Simulation summary

Formula & Space group & Functional & Interband contribution to ε$_{2}$ at 3 eV & Interband contribution to ε$_{2}$ at 5 eV \\
\hline
monoclinic LaNiIr & C2/m & r2SCAN & 17 & 9.7 \\